Calculations on enargite-type Cu3SbS4 (T = 300 K) with r2SCAN meta-GGA yield an ω at 50% κph accumulation of 39 cm-1 and an ω at 90% κph accumulation of 83 cm-1.

With r2SCAN meta-GGA, we obtain for AlPtO4 (#109) (T = 300 K) an ω at 50% κph accumulation of 85 cm-1 and an ω at 90% κph accumulation of 187 cm-1.

Calculations on Sm2O3 (P-3m1) (at 300 K) with r2SCAN meta-GGA yield an ω at 50% κph accumulation of 68 cm-1 and an ω at 90% κph accumulation of 290 cm-1.

Calculations on ordered Hf0.5Ti0.5SiO4 (#119) (T = 300 K) with r2SCAN meta-GGA yield an ω at 50% κph accumulation of 93 cm-1 and an ω at 90% κph accumulation of 258 cm-1.

With r²SCAN+U, we obtain for Cr3FeMn2O8 (#166) (T = 300 K) an ω at 50% κph accumulation of 76 cm-1 and an ω at 90% κph accumulation of 212 cm-1.

Calculations on ScNdO3 (#62) (T = 300 K) with r2SCAN meta-GGA yield an ω at 50% κph accumulation of 56 cm-1 and an ω at 90% κph accumulation of 239 cm-1.

With r2SCAN meta-GGA, we obtain for beta-SiB3 (T = 600 K) an ω at 50% κph accumulation of 125 cm-1 and an ω at 90% κph accumulation of 376 cm-1.

Calculations on ScCuOS (#166) (T = 300 K) with r2SCAN meta-GGA yield an ω at 50% κph accumulation of 65 cm-1 and an ω at 90% κph accumulation of 273 cm-1.